Computed values

We ran DFT-PBE on Fe3SSe2 (P3m1) and found that its volume of the unit cell is 239.5 Å³ and its number of atoms in the cell is 12.

When TaSi3C4 (P3m1) is calculated with PET-MAD-S 1.6 (machine-learned potential), the volume of the unit cell (16 atoms) is 180.5 Å³.

When FeCuSr2O6 (Fm-3m, #225) is calculated with r2SCAN+U, the volume of the unit cell (Z = 4) is 450.4 Å³.

We ran DFT-r2SCAN on CaIn2O2 (Cm) and found that its volume of the unit cell (Z = 8) is 698.4 Å³.

We ran PET-MAD-S 1.6 (machine-learned potential) on MgZnO2 (Pmn21) and found that its volume of the unit cell is 98.46 Å³, its number of atoms in the cell is 8 and its volume per atom is 12.31 Å³.

We ran r2SCAN+rVV10 on Ga2Hg2Br7 (Cm, #8) and found that its volume of the unit cell is 700.7 Å³ and its number of atoms in the cell is 22.

We ran DFT-r2SCAN on Pt5Ru (Amm2, #38) and found that its volume of the unit cell is 180.9 Å³, its number of atoms in the cell is 12 and its volume per atom is 15.07 Å³.

When ZrSn2O4 (P42/mbc, #135) is calculated with DFT-HSE06, the volume of the unit cell (Z = 4) is 489.1 Å³ and the volume per atom is 17.47 Å³.

When In4CdAs4Se (R3m, #160) is calculated with r2SCAN+rVV10, the volume of the unit cell (hexagonal axes, 30 atoms) is 846.0 Å³ and the volume per atom is 28.20 Å³.

We ran DFT-r2SCAN on half-Heusler SnCuMg and found that its volume of the unit cell is 236.2 Å³, its number of formula units Z is 4 and its volume per atom is 19.68 Å³.

When AlGa2B2P5 (Cm, #8) is calculated with DFT-r2SCAN, the volume of the unit cell (Z = 2) is 331.2 Å³.

We ran DFT-PBEsol on Zn4MgS4Se (R3m, #160) and found that its volume of the unit cell (hexagonal axes) is 631.0 Å³, its number of formula units Z is 3 and its volume per atom is 21.03 Å³.